Calculated properties

Cu2InScO4 in P312 | PBEsol | volume of the conventional unit cell (Z = 3): 320.4 Å³